DFT results

Task: estimate the DFT-r2SCAN result for SrCa2YAu4 (#166).
Answer: DOS(EF) (with SOC) 0.65 per eV per atom

Task: estimate the DFT-r2SCAN result for Ba2Pd6SnB (#166).
Answer: DOS(EF) (with SOC) 0.55 per eV per atom

Task: estimate the DFT-r2SCAN result for Np3Se4 (#220).
Answer: DOS(EF) (with SOC) 0.45 per eV per atom

Q: What does DFT-r2SCAN give for Ca2Pd4Sn3 (Cmce)?
A: The DOS(EF) (with SOC) is 0.39 per eV per atom.